Simulation summary

According to PET-OMAD-S (machine-learned potential), monoclinic HfO2 has a unit cell volume (Z = 4) of 135.9 Å³ and a volume per atom of 11.33 Å³.
According to PET-OMat-S+D3(BJ) (machine-learned potential), C6FI2N3O6 [C2] has a unit cell volume of 556.4 Å³ and a number of formula units Z of 2.
At the r²SCAN level, MgHf12PbGe4C6 [P-6] shows a unit cell volume (Z = 1) of 395.3 Å³ and a volume per atom of 16.47 Å³.
According to GGA-PBEsol, BiAlO3 [P63/mmc] has a cell volume V (10 atoms) of 127.8 Å³.
According to r²SCAN, In3GaP2As2 [Amm2] has a volume of the conventional unit cell (16 atoms) of 410.4 Å³.
According to r²SCAN, Au2CuIn [P4/mmm] has a cell volume V of 68.12 Å³, a number of formula units Z of 1 and a volume per atom of 17.03 Å³.
At the PET-OMat-S (machine-learned potential) level, Cu2CoTiSe4 [I-42m] shows a conventional cell volume (Z = 2) of 352.0 Å³.
According to PET-MAD-S 1.6 (machine-learned potential), TaZr2N3 [I4/mmm] has a unit cell volume (Z = 2) of 140.1 Å³ and a volume per atom of 11.68 Å³.